Computed values

| formula | space group | system | functional | result | measured |
|---|---|---|---|---|---|
| Nb2Te5 | C2/m, monoclinic | - | r2SCAN+rVV10 | net magnetic moment 0.00 μB per atom | - |
| Ti2O3 | P-1, triclinic | - | r2SCAN+U | bulk modulus 169 GPa | Ti2O3 (α-Al2O3 type, R-3c): bulk modulus = 206.1 GPa (300 K, isothermal, Hill average of single-crystal constants, ultrasonic pulse) |
| Mg2GeSe4 | Fd-3m, cubic | pressurized to 1.5 GPa | r2SCAN | volume 22.5 Å³ per atom | - |
| K4LiPa3S8 | R-3m, rhombohedral | - | r2SCAN+rVV10 | sizes of spin moments (with spin-orbit coupling, Pa) 0.91 μB; net spin moment (with spin-orbit coupling) 3.78 μB per formula unit | - |
| TiRuSi | Ima2, orthorhombic | - | r2SCAN | interband ε2 (3 eV) 22; interband ε2 (5 eV) 9.2 | - |
| MgTiV(PO4)3 | Cc, monoclinic | - | r2SCAN+U shifted to the HSE06 gap | computed onset above band gap 0.10 eV; onset of direct absorption at 10 per μm 3.00 eV; direct absorption at 589 nm 0.00 per μm; efficiency of an ideal solar cell 0.5 μm thick by direct absorption 6.9 % | - |
| La3Cu4P4O2 | I4/mmm, tetragonal | - | r2SCAN | rms displacement at 298 K (O, c) 0.092 Å; rms displacement at 298 K (O, perpendicular to c) 0.075 Å | - |
| TlCuZrS3 | Cmcm, orthorhombic | - | HSE06 | computed band gap 1.55 eV | - |